Calculated properties

With r2SCAN meta-GGA, we obtain for Pb3C2Ge (#186) a cell volume (Z = 2) of 273.9 Å³ and a volume per atom of 22.82 Å³.